{"formula": "Sc6MoAs2", "sg": "P-62m", "case": "(10-10) surface, 12.6 Å film", "xc": "r2SCAN", "work function φ [eV]": 2.80}
{"formula": "Ga12 Rh1 Y4", "sg": "Im-3m", "xc": "r2SCAN", "incompressibility [GPa]": 89}
{"formula": "Cl4 I2 Nb1 Rb2", "sg": "Fmmm", "xc": "r2SCAN+rVV10", "abs(CQ) for Nb [MHz]": 57.6, "Nb NQR frequency ν_NQR (highest line) [MHz]": 8.83, "EFG tensor eigenvalue Vzz for I [×10²¹ V/m²]": 26.5, "EFG asymmetry (I)": 0.32, "abs(CQ) for I [MHz]": 442, "I NQR frequency ν_NQR (highest line) [MHz]": 130}
{"formula": "Mn3 Sn1", "sg": "Fm-3m", "xc": "r2SCAN", "volume magnetization μ0M [T]": 0.60, "spin polarization P at the Fermi energy [%]": -56}
{"formula": "O8 Si1 Ti3", "sg": "Cm", "xc": "r2SCAN", "lattice parameter along the a axis [Å]": 11.94, "unit-cell edge length b [Å]": 3.653, "c-axis lattice parameter [Å]": 6.414}
{"formula": "La1 Ru2 Sn2 Y1", "sg": "Cm", "xc": "r2SCAN", "optical dielectric constant (real part, 633 nm)": 1.3, "imaginary permittivity ε″ at 633 nm": 19}
{"formula": "C19H12O2S", "sg": "P-1", "xc": "r2SCAN+rVV10", "ΔEf [eV atom⁻¹]": -0.07}
{"formula": "C16H12K2O6", "sg": "P21/c", "case": "substitutional F on the O site (F_O), Wyckoff 4e, x = 0.08, y = 0.66, z = 0.32, equilibrated with the competing phases the compound would decompose into", "xc": "r2SCAN+rVV10 with HSE06 band edges", "formation energy at the VBM for charge state +1 [eV]": -0.36, "formation energy at the VBM for charge state 0 [eV]": 2.32, "formation energy at the VBM for charge state -1 [eV]": 7.00}
{"formula": "amorphous P-doped Al2O3 (20 cation % P)", "xc": "r2SCAN+rVV10", "remark": "a learned potential made the glass", "average Z*(Al) [e]": 2.74, "average Z*(O) [e]": -1.70, "average Z*(P) [e]": 3.52}
{"formula": "Li3FeRhO5", "sg": "P-1", "xc": "HSE06", "calculated band gap [eV]": 1.75}
{"formula": "Sr2SnSi2", "sg": "Cmmm", "xc": "r2SCAN", "width of the energy range where the principal components of Re ε differ in sign [eV]": 0.00, "mean ε2 over 800–2500 nm (interband only, no Drude term)": 21}
{"formula": "germanium", "case": "substitutional Cd impurity (Cd_Ge)", "xc": "r2SCAN with HSE06 band edges", "remark": "further charges may be stable", "(-/0) CTL above the VBM [eV]": 0.19, "(-/0) CTL below the CBM [eV]": 0.57, "(2-/-) CTL above the VBM [eV]": 0.39, "(2-/-) CTL below the CBM [eV]": 0.37, "measured": "Ge (Fd-3m): defect level above the valence band = 0.054 eV (for Cd, acceptor), defect level above the valence band = 0.06 eV (for Cd, 300 K, acceptor), defect level above the valence band = 0.06 eV (for Cd, double acceptor, first ionization), defect level above the valence band = 0.06 eV (for Cd, double acceptor, first ionisation level)"}